HSE06 predicts that K3TlTe4 [Immm] has a calculated band gap Eg of 0.39 eV.
r²SCAN gives ScRuAl4 [Pmma] an ε1 at 633 nm of -2.4 and an ε2 at 633 nm of 23.
mBEEF gives Ti3InN [Pm-3m] (ε_biax = +1.2% in the (111) plane) an energy relative to the unstrained structure of 0.860 meV/atom and a mean in-plane normal stress in the tension-positive convention of 0.799 GPa.
r²SCAN predicts that CsCo2P2 [I4/mmm] has an Im ε_inter at ħω = 3 eV of 5.7 and an Im ε_inter at ħω = 5 eV of 4.2.